Computed values

Formula; Symmetry; System; Theory; Binding energy of the complex (Fermi level at the host's own trapped hole's level, positive = bound) [eV]; Binding energy of the complex (EF = Ev + Eg/2, positive = bound) [eV]; Binding energy of the complex (n-type limit, EF = Ec, positive = bound) [eV]; Binding energy of the complex (neutral pair from neutral constituents, positive = bound) [eV]
cubic Y2O3; Ia-3, No. 206; V_O–V_O center; HSE06; -0.97; -0.52; -0.04; 0.05